Computed values

Task: estimate the DFT (r2SCAN) result for In4Cu2Sr3 (space group C2/m).
Answer: shortest nearest-neighbor distance 2.742 Å